## As1 Ba4 O1 P1 [Cmcm], negative charge carriers (e⁻)
HSE06 + SOC results
Seebeck coefficient at 900 K (doping 1e+18 per cm³): -500 μV/K
Seebeck coefficient at 900 K (doping 1e+19 per cm³): -306 μV/K
Seebeck coefficient at 900 K (doping 1e+20 per cm³): -134 μV/K

## Cl6 Rb1 Sc1 Sn1 [P312]
r2SCAN+rVV10 results
quadrupole coupling size (Sc): 0.841 MHz
highest NQR line (Sc): 0.180 MHz
field gradient Vzz (Sn): 2.17 ×10²¹ V/m²
field gradient's asymmetry (Sn): 0.00
field gradient Vzz (Cl): -5.50 ×10²¹ V/m²
field gradient's asymmetry (Cl): 0.53